Computed values

LaZnGa2 (Pnma) / r²SCAN / conventional cell volume: 681.3 Å³ / number of atoms in the cell: 32
cubic BP / vdW-DF3-opt2 / conventional cell volume: 93.36 Å³ / number of atoms in the cell: 8
beta-Si3N4 / PBE / conventional cell volume (14 atoms): 148.9 Å³
CoNiSi4 (P4/mmm) / LDA / conventional cell volume (6 atoms): 73.96 Å³ / volume per atom: 12.33 Å³